crystal, space group, theory, reflectance (450 nm) [%], reflectance (550 nm) [%], reflectance (633 nm) [%], reflectance (650 nm) [%]
BaCaZn2, P4/mmm, r²SCAN, 47, 62, 61, 61